First-principles data

MgNb₂O₄ (Pnnm, No. 58), light: lamp, lifetime: 1, gap: HSE06, bands: semilocal | HSE06, with r2SCAN's spin-orbit correction | computed bandgap of the PV cell absorber 2.16 eV